GaRbH2AsO4F3 in C2/c
functional: r2SCAN
root mean square displacement (RMSD) of H along the crystallographic a axis at 298 K: 0.149 Å
rms displacement of H along the b axis at 298 K: 0.192 Å
rms displacement of H along c at 298 K: 0.215 Å
root mean square displacement (RMSD) of As along the crystallographic a axis at 298 K: 0.095 Å
rms displacement of As along the b axis at 298 K: 0.112 Å
rms displacement of As along c at 298 K: 0.112 Å

K3YB2O6 in Pnnm
functional: r2SCAN
root mean square displacement (RMSD) of K along the crystallographic a axis at 298 K: 0.204 Å
rms displacement of K along the b axis at 298 K: 0.128 Å
rms displacement of K along c at 298 K: 0.118 Å
root mean square displacement (RMSD) of Y along the crystallographic a axis at 298 K: 0.107 Å
rms displacement of Y along the b axis at 298 K: 0.075 Å
rms displacement of Y along c at 298 K: 0.073 Å

ordered Hg0.5Cd0.5S in I-42d
functional: r2SCAN+rVV10
rms displacement of Hg along c at 298 K: 0.182 Å
root-mean-square displacement of mercury perpendicular to the c axis at 298 K: 0.188 Å
rms displacement of Cd along c at 298 K: 0.146 Å
root-mean-square displacement of cadmium perpendicular to the c axis at 298 K: 0.147 Å
rms displacement of S along c at 298 K: 0.134 Å
root-mean-square displacement of sulfur perpendicular to the c axis at 298 K: 0.134 Å

HfMn2Ba3O9 in P63/mmc
functional: r2SCAN+U
rms displacement of O along c at 298 K: 0.077 Å
root-mean-square displacement of oxygen perpendicular to the c axis at 298 K: 0.078 Å